DFT results

Within HSE06+D3, chalcopyrite MgGeP₂ is found to have a volume of the unit cell (Z = 4) of 339.4 Å³.
Pb3O2Se (space group Cm) was studied in DFT-r2SCAN, where its volume of the unit cell equals 663.6 Å³ and its number of formula units Z equals 4.
Within r2SCAN0, MnSn₈Ge₇F₄₈ (space group #69) is found to have a volume of the unit cell of 4539 Å³, a number of formula units Z of 4 and a volume per atom of 17.73 Å³.
Within PBE+D3(BJ), BiSbTeSe₂ (space group #160) is found to have a volume of the unit cell (hexagonal axes) of 433.1 Å³ and a number of atoms in the cell of 15.
Hf₃Sn₃N₈ (space group #174) was studied in DFT-PBEsol (remark: doubtful), where its volume of the unit cell equals 233.2 Å³ and its number of atoms in the cell equals 14.
Within DFT-r2SCAN, Ti₂Ga₂N (space group #12) is found to have a volume of the unit cell of 1194 Å³ and a number of formula units Z of 18.
Within DFT-PBE, Hf₄Pt₇Ge₆ (space group #229) is found to have a volume of the unit cell of 580.1 Å³ and a number of formula units Z of 2.
NbMoB₄ (space group #191) was studied in DFT-r2SCAN, where its volume of the unit cell equals 53.82 Å³ and its number of atoms in the cell equals 6.